DFT results

- GdHoCu2O2Se2 (space group P4mm, #99): r2SCAN shifted to the HSE06 gap (remark: 4f levels left out) theoretical excess of the optical onset over the energy gap 0.05 eV, direct absorption edge (α = 10 μm⁻¹) 3.09 eV, α at 589 nm (direct transitions only) 0.00 per μm, ideal solar cell efficiency for a 0.5 μm thick absorber with direct absorption only 12.8 %